Computed values

| formula | symmetry | functional | result |
|---|---|---|---|
| ordered In0.4Ga0.6P0.2Sb0.8 | R3m, rhombohedral | PET-MAD-S 1.6 (machine-learned potential) | cell volume V (hexagonal axes, 30 atoms) 887.0 Å³ |
| hexagonal Lu2O3 | - | HSE06 hybrid DFT | volume of the conventional unit cell (Z = 1) 63.97 Å³ |
| La5Bi3 | P63/mcm, hexagonal | r2SCAN meta-GGA | cell volume V (16 atoms) 554.5 Å³ |
| TaMoN | P4/nmm, tetragonal | rev-vdW-DF2 | conventional cell volume 74.04 Å³; number of atoms in the cell 6 |
| ordered In0.5Ga0.5P0.5As0.5 | Cm, monoclinic | DFT (PBEsol) | unit-cell volume 574.6 Å³; number of atoms in the cell 24 |
| NdBiOS2 | P4/nmm | r²SCAN+rVV10 | unit cell volume (Z = 2) 222.0 Å³ |
| MgMoFe4 | F-43m, cubic | r2SCAN meta-GGA | unit cell volume (24 atoms) 318.2 Å³ |
| MgYScPd3 | I4/mmm, tetragonal | r²SCAN+D3(BJ) | unit cell volume 433.9 Å³; number of formula units Z 4 |
| Ba2YTi3O8 | P4/mmm, tetragonal | PW91 | unit cell volume 183.5 Å³; number of atoms in the cell 14 |
| CrGa4 | Im-3m | r2SCAN meta-GGA | conventional cell volume (Z = 2) 175.6 Å³; volume per atom 17.56 Å³ |
| La6PdPt3Ge4 | C2, monoclinic | HSE06 hybrid DFT | volume of the unit cell 712.3 Å³; number of formula units Z 2 |
| CuBeGaSeS2 | Cc, monoclinic | r²SCAN+rVV10 | volume of the unit cell (24 atoms) 430.1 Å³ |
| TiVN | P4/mmm, tetragonal | DFT-LDA | unit cell volume 32.92 Å³; number of atoms in the cell 3 |
| RuIrCuZn | F-43m, cubic | r2SCAN meta-GGA | unit cell volume (Z = 4) 215.0 Å³ |
| GeSi7 | P-4m2, tetragonal | vdW-DF-cx | cell volume 167.6 Å³; number of formula units Z 1; volume per atom 20.95 Å³ |
| Hf2PSe2 | R-3m, rhombohedral | optB88-vdW | conventional cell volume (hexagonal axes) 335.5 Å³; number of formula units Z 3 |
| Ir2Pt6BeSi3 | R3m, rhombohedral | r2SCAN meta-GGA | volume of the conventional unit cell (hexagonal axes, Z = 3) 529.2 Å³; volume per atom 14.70 Å³ |
| RbSrRuO3 | C2/m, monoclinic | r2SCAN meta-GGA | unit cell volume 412.1 Å³; number of atoms in the cell 24; volume per atom 17.17 Å³ |
| SbTeI | C2/m, monoclinic | r2SCAN meta-GGA | volume of the conventional unit cell 453.5 Å³; number of atoms in the cell 12 |
| WO2 | R3m, rhombohedral | optB88-vdW | cell volume (hexagonal axes, Z = 3) 104.3 Å³; volume per atom 11.59 Å³ |
| Ni3Sn(PO4)4 | Pm, monoclinic | r2SCAN meta-GGA | unit cell volume 262.3 Å³; number of atoms in the cell 24 |
| Cs2Te4O9 | P1, triclinic | r2SCAN meta-GGA | unit cell volume (15 atoms) 304.1 Å³; volume per atom 20.27 Å³ |
| HfZrBeGe3Se | P4/nmm | r2SCAN meta-GGA | unit cell volume 238.7 Å³; number of formula units Z 2 |
| double perovskite Ba2MgTeO6 | - | DFT (PBEsol) | unit-cell volume 532.0 Å³; number of atoms in the cell 40 |
| PbSn4S5 | C2/m | r2SCAN meta-GGA | cell volume (20 atoms) 498.9 Å³; volume per atom 24.95 Å³ |
| pyrite-type SiP2 | Pa-3 | DFT (PBEsol) | unit cell volume (12 atoms) 184.3 Å³; volume per atom 15.36 Å³ |
| La6SiSb2S3 | C2/m, monoclinic | r²SCAN+rVV10 | unit cell volume 703.7 Å³; number of atoms in the cell 24 |
| Ta2IrCo3Ni2 | Cmmm, orthorhombic | MACE-MPA-0 (machine-learned potential) | cell volume (Z = 2) 205.3 Å³; volume per atom 12.83 Å³ |
| LiHg2AlCl6 | P1, triclinic | r²SCAN+rVV10 | volume of the conventional unit cell (Z = 1) 254.5 Å³ |
| CaNb2O4 | Pbcm, orthorhombic | r2SCAN meta-GGA | cell volume (Z = 4) 351.7 Å³ |
| Au2AgCuIn2 | P-4m2 | r²SCAN+SOC | volume of the unit cell 125.2 Å³; number of atoms in the cell 6 |
| ZrRuSe | F-43m, cubic | r²SCAN+rVV10 | cell volume V (12 atoms) 222.6 Å³ |